compound, space group, case, method, remark, result
Hf3VO8, C2/m, -, PBE0, doubtful, calculated largest eigenvalue gap in the neighborhood of the Fermi level 3.538 eV
In3AlAs3Sb, "Pmm2, #25", "S(Sb), sublattice concentration 1/4", hybrid DFT (HSE06), -, calculated largest eigenvalue gap in the neighborhood of the Fermi level 0.507 eV; calculated energy gap between occupied and unoccupied states 0.000 eV
MgCd4Zn3S8, P3m1, -, DD-r²SCANH, -, calculated largest eigenvalue gap in the neighborhood of the Fermi level 2.784 eV; calculated energy gap between occupied and unoccupied states 2.784 eV
K2NaIrCl6, "I4/m, #87", "neutral V(K), calculated in a cell of 30 atoms", optB88-vdW, -, calculated largest eigenvalue gap in the neighborhood of the Fermi level 1.645 eV; calculated energy gap between occupied and unoccupied states 0.000 eV